At the r2SCAN+rVV10 level, hexagonal SrHg$_2$F$_6$ in P$\bar{6}$, no. 174 shows a total magnetic moment of 0.00 μB/formula unit. At the r2SCAN+rVV10 level, orthorhombic AlSeBr in Pmn2$_1$, no. 31 shows a total magnetic moment of 0.00 μB/formula unit. According to rev-vdW-DF2, hexagonal V$_2$WMoTe$_8$ in P$\bar{6}$m2, no. 187 (remark: another spin order may be lower) has a total magnetic moment of 1.71 μB/formula unit. According to SOGGA11, tetragonal Cr$_7$Ge in I4/mmm, no. 139 has a total magnetic moment of 0.00 μB/formula unit. At the r2SCAN level, tetragonal NbPt in P4/mmm, no. 123 shows a total magnetic moment of 0.00 μB/formula unit. According to PBEsol, La2Be2O5 in C2/c has a total magnetic moment of 0.00 μB/formula unit. At the r2SCAN level, monoclinic KAgAlF$_6$ in C2, no. 5 shows a total magnetic moment of 1.00 μB/formula unit. According to r2SCAN, cesium hexabromouranate(IV) in Fm-3m, #225 has a total magnetic moment of 2.00 μB/formula unit. According to r2SCAN, monoclinic MgIr$_3$O$_6$ in P2$_1$, no. 4 has a total magnetic moment of 0.00 μB/formula unit. At the r2SCAN+U level, cubic K$_2$MgCoF$_6$ in Fm$\bar{3}$m, no. 225 shows a total magnetic moment of 0.00 μB/formula unit. At the r2SCAN+rVV10 level, monoclinic C$_{14}$H$_8$Cl$_2$CuO$_4$ in P2$_1$/c, no. 14 shows a total magnetic moment of 0.00 μB/formula unit. At the r2SCAN level, Co4SiP3 in Pm (remark: the magnetic order is undecided) shows a total magnetic moment of 0.37 μB/formula unit. According to r2SCAN, rhombohedral CoPtCu$_4$ in R$\bar{3}$m, no. 166 (remark: another spin order may be lower) has a total magnetic moment of 2.09 μB/formula unit. At the r2SCAN level, Nb2Fe5AlB2 in P4/mbm shows a total magnetic moment of 0.92 μB/formula unit. According to r2SCAN+U, monoclinic CdVF$_4$ in P2$_1$/c, no. 14 (remark: the magnetic order is undecided) has a total magnetic moment of 3.0 μB/formula unit. According to r2SCAN, SrMg2F6 in P-31m has a total magnetic moment of 0.00 μB/formula unit. According to HSE06, tetragonal ScRu$_2$Co in P4/mmm, no. 123 (remark: another spin order may be lower) has a total magnetic moment of 2.46 μB/formula unit. According to r2SCAN, tetragonal Ta$_6$VMo in I4/mmm, no. 139 has a total magnetic moment of 0.00 μB/formula unit. At the r2SCAN level, ZrAgIn in F-43m shows a total magnetic moment of 0.00 μB/formula unit. At the r2SCAN level, rhombohedral HgZrAs$_2$O$_6$ in R$\bar{3}$, no. 148 shows a total magnetic moment of 0.00 μB/formula unit. According to B3LYP, Heusler Ru$_2$MnGa (remark: in its own antiferromagnetic order) has a total magnetic moment of 0.00 μB/formula unit. According to HSE06+D3, tetragonal PbO in P4/n, no. 85 has a total magnetic moment of 0.00 μB/formula unit. According to PBEsol, cubic TiMnIrZn in F$\bar{4}$3m, no. 216 has a total magnetic moment of 1.96 μB/formula unit. At the r2SCAN level, hexagonal Ni$_3$Cd$_2$In in P6/mmm, no. 191 shows a total magnetic moment of 0.00 μB/formula unit. According to r2SCANh, triclinic Ag$_2$Te$_4$O$_{11}$ in P$\bar{1}$, no. 2 has a total magnetic moment of 0.00 μB/formula unit. According to r2SCAN, HfTi2 in P6/mmm has a total magnetic moment of 0.00 μB/formula unit. According to r2SCAN+rVV10, rhombohedral Pd$_{15}$P$_2$ in R$\bar{3}$, no. 148 has a total magnetic moment of 0.00 μB/formula unit. According to PBEsol, cubic Co$_2$AlSi in Fm$\bar{3}$m, no. 225 has a total magnetic moment of 1.09 μB/formula unit. According to r2SCAN+rVV10, rhombohedral NiSi$_2$Sb in R$\bar{3}$m, no. 166 has a total magnetic moment of 0.00 μB/formula unit. At the r2SCAN+rVV10 level, orthorhombic SiTe$_3$ in Pnma, no. 62 shows a total magnetic moment of 0.00 μB/formula unit. According to r2SCAN, monoclinic CeWO$_4$ in C2/c, no. 15 has a total magnetic moment of 0.16 μB/formula unit. According to r2SCAN, Zr2ZnC in Cmcm has a total magnetic moment of 0.00 μB/formula unit.